hexagonal Sr₃SbBO₃ [P6₃/mmc], silicon replacing boron (Si_B) by r²SCAN with HSE06 band edges -> transition level above valence band (+1/0) 0.93 eV, transition level below conduction band (+1/0) 2.00 eV, transition level above valence band (0/-1) 1.66 eV, transition level below conduction band (0/-1) 1.27 eV